Simulation summary

When sulvanite-type Cu3TaS4 [P-43m] is calculated with PBEsol, the volume of the conventional unit cell is 160.7 Å³ and the number of formula units Z is 1.
When BaCaCdPAs [#36] is calculated with PBEsol, the volume of the conventional unit cell (Z = 4) is 533.1 Å³ and the volume per atom is 26.66 Å³.
We ran r²SCAN+rVV10 on SnB2O3F2 [#143] and found that its volume of the conventional unit cell (8 atoms) is 81.20 Å³ and its volume per atom is 10.15 Å³.
We ran HISS on LaGdCo6B4 [#191] (remark: doubtful) and found that its volume of the conventional unit cell (12 atoms) is 133.0 Å³ and its volume per atom is 11.08 Å³.